First-principles data

compound & space group & theory & result \\
\hline
Au3NiMg2 & R-3m & r2SCAN meta-GGA & volume of the conventional unit cell (hexagonal axes) 314.0 Å³; number of atoms in the cell 18 \\
In2VCS & P-6m2 & PET-OMat-S (machine-learned potential) & unit cell volume 96.64 Å³; number of formula units Z 1 \\
GaTi2C & R3m & r2SCAN meta-GGA & cell volume (hexagonal axes, Z = 3) 163.6 Å³ \\
Na4HgP2 & R-3m & DFT-LDA & unit-cell volume (hexagonal axes) 518.0 Å³; number of atoms in the cell 21; volume per atom 24.66 Å³ \\
TiHf3C2N2 & P4mm & r2SCAN meta-GGA & volume of the unit cell 92.80 Å³; number of formula units Z 1 \\
Sn3Ge5 & I-42m & r2SCAN meta-GGA & unit cell volume 353.6 Å³; number of formula units Z 2 \\
Zn5S4Se & I-4 & DFT-LDA & volume of the unit cell 385.8 Å³; number of formula units Z 2; volume per atom 19.29 Å³ \\
pseudocubic In2CdSe4 & - & DFT (PBEsol) & conventional cell volume (7 atoms) 198.0 Å³; volume per atom 28.28 Å³ \\
Al2MgLa4SiO12 & R-3 & r2SCAN meta-GGA & unit cell volume (hexagonal axes) 660.6 Å³; number of formula units Z 3; volume per atom 11.01 Å³ \\
Ni2PtFe & P4/mmm & PET-OMat-S (machine-learned potential) & volume of the unit cell 49.63 Å³; number of formula units Z 1 \\
ScMnSe3 & C2/m & r2SCAN meta-GGA & unit-cell volume (Z = 4) 461.2 Å³; volume per atom 23.06 Å³ \\
Al2PtSr & P2_1/m & PET-OMat-S (machine-learned potential) & volume of the unit cell (8 atoms) 178.7 Å³ \\
Rh5NiIn6 & P2/m & PET-OMat-S (machine-learned potential) & unit cell volume (12 atoms) 201.6 Å³ \\
ZrSn2PtS8 & C2/m & PET-OMAD-S (machine-learned potential) & conventional cell volume 530.5 Å³; number of atoms in the cell 24; volume per atom 22.11 Å³ \\
SnAgNd & P6_3mc & PET-OMat-S (machine-learned potential) & volume of the conventional unit cell (6 atoms) 154.2 Å³ \\
Pt2SnS2Se4 & Cm & optB88-vdW & unit cell volume (18 atoms) 408.4 Å³ \\
RuSc4CsS4 & R-3m & r2SCAN meta-GGA & conventional cell volume (hexagonal axes, 30 atoms) 628.2 Å³ \\
Mo2ZrCN2 & I4mm & DFT (PBEsol) & cell volume V (Z = 2) 129.2 Å³; volume per atom 10.76 Å³ \\
Si-I & - & r2SCAN+rVV10 & volume of the conventional unit cell (8 atoms) 160.2 Å³ \\
3R-GaCuO2 & - & r2SCAN+rVV10 & unit-cell volume (hexagonal axes, Z = 3) 129.5 Å³ \\
SnZnRh2Mg4 & P4/mmm & r2SCAN+rVV10 & volume of the unit cell 132.8 Å³; number of formula units Z 1; volume per atom 16.60 Å³ \\
Al4GaAs3Sb2 & R3m & PET-OMat-S (machine-learned potential) & unit cell volume (hexagonal axes, 30 atoms) 782.7 Å³ \\
La2BaGe5 & Fdd2 & HSE06 hybrid DFT & conventional cell volume 1701 Å³; number of formula units Z 8; volume per atom 26.58 Å³ \\
NbHfF6 & Fm-3m & PET-OMat-S (machine-learned potential) & unit cell volume 609.6 Å³; number of formula units Z 4 \\
MoO3-II & P21/m & DFT-LDA & volume of the conventional unit cell 94.72 Å³; number of atoms in the cell 8 \\
Cr2XeF10 & P-1 & r2SCAN+U+rVV10 & unit cell volume 754.0 Å³; number of atoms in the cell 52 \\
Gd2MgTe4 & Imma & r2SCAN meta-GGA & unit cell volume 924.0 Å³; number of formula units Z 4; volume per atom 33.00 Å³ \\
SnIrTh & P-62m & DFT (PBEsol) & unit-cell volume 198.8 Å³; number of formula units Z 3 \\
Au4ScCa & P4/mmm & DFT (PBEsol) & volume of the unit cell 114.4 Å³; number of atoms in the cell 6 \\
Al4PAs2Sb & Pmm2 & GFN1-xTB (tight binding) & conventional cell volume 178.1 Å³; number of formula units Z 1 \\
columbite-type Nb2CaO6 & - & PBE+D3 & unit-cell volume (Z = 4) 454.0 Å³ \\
Ge & P3m1 & r2SCAN meta-GGA & unit-cell volume 410.8 Å³; number of atoms in the cell 18 \\